1. cubic Ba$_4$O$_{19}$Sb$_6$ (I23, cubic): DFT (r2SCAN) elastic constant C$_{11}$ 205 GPa, elastic constant C$_{12}$ 51.4 GPa, elastic constant C$_{44}$ 48.3 GPa
2. monoclinic Cl$_2$OSc$_2$ (C2/m, monoclinic): r2SCAN+rVV10 elastic constant C$_{46}$ -5.1 GPa